Computed values

Formula  Symmetry  Theory  Remark  Result  experiment
RuRh2Pt9  P4/mmm  r2SCAN  -  energy above hull 24 meV/atom; cohesive energy 5.69 eV/atom; states at Fermi level 1.50 per eV per atom; unenhanced Sommerfeld coefficient 42.4 mJ/(mol K²); density 19.09 g/cm³; formation energy with spin-orbit coupling -0.001 eV/atom  -
Zn<sub>3</sub>LaGe  Cmcm  r2SCAN  -  energy above hull 0.0 meV/atom; cohesive energy 2.98 eV/atom; states at Fermi level 0.30 per eV per atom; unenhanced Sommerfeld coefficient 3.55 mJ/(mol K²); density 7.05 g/cm³  -
Ga<sub>2</sub>Pt<sub>2</sub>Sr  P4/nmm  r2SCAN  -  energy above hull 0.0 meV/atom; cohesive energy 4.70 eV/atom; states at Fermi level 0.48 per eV per atom; unenhanced Sommerfeld coefficient 5.65 mJ/(mol K²); density 10.36 g/cm³; formation energy with spin-orbit coupling -0.907 eV/atom  -
Ir<sub>3</sub>Y<sub>2</sub>Si  R-3m  r2SCAN  -  energy above hull 22 meV/atom; cohesive energy 6.72 eV/atom; states at Fermi level 0.56 per eV per atom; unenhanced Sommerfeld coefficient 7.98 mJ/(mol K²); density 12.49 g/cm³; formation energy with spin-orbit coupling -0.997 eV/atom  -
ScZn2Ga  Cmcm  r2SCAN  -  energy above hull 64 meV/atom; cohesive energy 2.86 eV/atom; states at Fermi level 0.45 per eV per atom; unenhanced Sommerfeld coefficient 4.24 mJ/(mol K²); density 6.02 g/cm³  -
Ir<sub>2</sub>ErSi<sub>2</sub>  I4/mmm  r2SCAN  4f levels left out  energy above hull 0.0 meV/atom; states at Fermi level 0.35 per eV per atom; unenhanced Sommerfeld coefficient 4.10 mJ/(mol K²); density 12.49 g/cm³; formation energy with spin-orbit coupling -1.157 eV/atom  -
Zr<sub>4</sub>Y<sub>3</sub>  P6<sub>3</sub>/m  r2SCAN  -  energy above hull 102 meV/atom; cohesive energy 4.92 eV/atom; states at Fermi level 1.22 per eV per atom; unenhanced Sommerfeld coefficient 20.16 mJ/(mol K²); density 5.55 g/cm³  -
Zn<sub>2</sub>IrSc  I4/mmm  r2SCAN  -  energy above hull 74 meV/atom; cohesive energy 4.12 eV/atom; states at Fermi level 0.31 per eV per atom; unenhanced Sommerfeld coefficient 2.92 mJ/(mol K²); density 10.09 g/cm³; formation energy with spin-orbit coupling -0.586 eV/atom  -
Mn<sub>2</sub>Tl<sub>2</sub>AsS<sub>6</sub>  C2/m  r2SCAN  -  energy above hull 66 meV/atom; cohesive energy 3.39 eV/atom; states at Fermi level 0.41 per eV per atom; unenhanced Sommerfeld coefficient 10.6 mJ/(mol K²); density 5.32 g/cm³; formation energy with spin-orbit coupling -0.527 eV/atom  -
MoW<sub>2</sub>Ta<sub>3</sub>  Cmmm  r2SCAN  -  energy above hull 11 meV/atom; cohesive energy 7.70 eV/atom; states at Fermi level 0.72 per eV per atom; unenhanced Sommerfeld coefficient 10.26 mJ/(mol K²); density 16.65 g/cm³; formation energy with spin-orbit coupling -0.133 eV/atom  -
SnMg<sub>5</sub>Sc<sub>6</sub>  Cmmm  r2SCAN  -  energy above hull 15 meV/atom; cohesive energy 3.18 eV/atom; states at Fermi level 0.73 per eV per atom; unenhanced Sommerfeld coefficient 20.8 mJ/(mol K²); density 3.09 g/cm³; formation energy with spin-orbit coupling -0.182 eV/atom  -
CaNiRhP2  I4/mmm  r2SCAN  -  energy above hull 49 meV/atom; cohesive energy 4.75 eV/atom; states at Fermi level 0.25 per eV per atom; unenhanced Sommerfeld coefficient 2.95 mJ/(mol K²); density 5.82 g/cm³  -
Pt<sub>2</sub>Rh<sub>2</sub>Re  I4/mmm  r2SCAN  -  energy above hull 18 meV/atom; cohesive energy 6.08 eV/atom; states at Fermi level 0.96 per eV per atom; unenhanced Sommerfeld coefficient 11.25 mJ/(mol K²); density 17.9 g/cm³; formation energy with spin-orbit coupling -0.115 eV/atom  -
CrCu<sub>3</sub>Te<sub>3</sub>S  R3m  r2SCAN  -  energy above hull 95 meV/atom; cohesive energy 3.35 eV/atom; states at Fermi level 0.27 per eV per atom; unenhanced Sommerfeld coefficient 5.12 mJ/(mol K²); density 5.66 g/cm³; formation energy with spin-orbit coupling -0.233 eV/atom  -
ZnAu<sub>6</sub>La<sub>2</sub>  P-3m1  r2SCAN  -  energy above hull 56 meV/atom; cohesive energy 3.99 eV/atom; states at Fermi level 0.42 per eV per atom; unenhanced Sommerfeld coefficient 8.91 mJ/(mol K²); density 13 g/cm³; formation energy with spin-orbit coupling -0.669 eV/atom  -
Au<sub>2</sub>ScYSi<sub>2</sub>  P3m1  r2SCAN  -  energy above hull 12 meV/atom; cohesive energy 4.90 eV/atom; states at Fermi level 0.22 per eV per atom; unenhanced Sommerfeld coefficient 3.06 mJ/(mol K²); density 8.49 g/cm³; formation energy with spin-orbit coupling -0.879 eV/atom  -
Ir<sub>2</sub>RuCo  I4/mmm  r2SCAN  -  energy above hull 83 meV/atom; cohesive energy 6.27 eV/atom; states at Fermi level 1.09 per eV per atom; unenhanced Sommerfeld coefficient 10.28 mJ/(mol K²); density 16.99 g/cm³; formation energy with spin-orbit coupling 0.042 eV/atom  -
Po  Pm-3m  r²SCAN+rVV10  -  energy above hull 24 meV/atom; cohesive energy 2.44 eV/atom; states at Fermi level 0.56 per eV per atom; unenhanced Sommerfeld coefficient 1.31 mJ/(mol K²); density 9.51 g/cm³; formation energy with spin-orbit coupling -0.003 eV/atom  cohesive energy 142 kJ/mol (standard enthalpy of atomization), density 9.32 g/cm³ (α (cubic))
Sn<sub>3</sub>Zn<sub>8</sub>Ca<sub>3</sub>  Immm  r2SCAN  -  energy above hull 110 meV/atom; cohesive energy 2.28 eV/atom; states at Fermi level 0.35 per eV per atom; unenhanced Sommerfeld coefficient 11.6 mJ/(mol K²); density 5.76 g/cm³; formation energy with spin-orbit coupling -0.297 eV/atom  -
RuYLa<sub>2</sub>Sr  P4/mmm  r2SCAN  -  energy above hull 79 meV/atom; cohesive energy 4.16 eV/atom; states at Fermi level 0.89 per eV per atom; unenhanced Sommerfeld coefficient 10.45 mJ/(mol K²); density 5.13 g/cm³  -
PdPt4Sb  P-1  r2SCAN  -  energy above hull 93 meV/atom; cohesive energy 5.01 eV/atom; states at Fermi level 0.72 per eV per atom; unenhanced Sommerfeld coefficient 10.14 mJ/(mol K²); density 17.21 g/cm³; formation energy with spin-orbit coupling -0.093 eV/atom  -
AlBa<sub>4</sub>As<sub>4</sub>  P4<sub>2</sub>/nmc  r²SCAN+rVV10  -  energy above hull 72 meV/atom; cohesive energy 3.99 eV/atom; states at Fermi level 0.90 per eV per atom; unenhanced Sommerfeld coefficient 19.08 mJ/(mol K²); density 4.83 g/cm³  -
Mg6RhPd  I4/mmm  r2SCAN  -  energy above hull 36 meV/atom; cohesive energy 2.82 eV/atom; states at Fermi level 0.34 per eV per atom; unenhanced Sommerfeld coefficient 6.40 mJ/(mol K²); density 3.95 g/cm³  -
SnZn<sub>4</sub>Ag  F-43m  r2SCAN  -  energy above hull 142 meV/atom; cohesive energy 1.89 eV/atom; states at Fermi level 0.28 per eV per atom; unenhanced Sommerfeld coefficient 3.90 mJ/(mol K²); density 7.99 g/cm³; formation energy with spin-orbit coupling 0.115 eV/atom  -